Computed values

| Compound | Space group | System | Theory | Phonon thermal conductivity in the a direction inside one 100 nm grain [W/mK] | Lattice thermal conductivity κ_L of an individual 100 nm crystallite along the b axis [W/mK] | Lattice thermal conductivity along the c axis within a single 100 nm grain [W/mK] |
|---|---|---|---|---|---|---|
| In2MgSe4 | R-3m | absolute temperature 600 K | r²SCAN+rVV10 | 3.0 | 3.0 | 0.48 |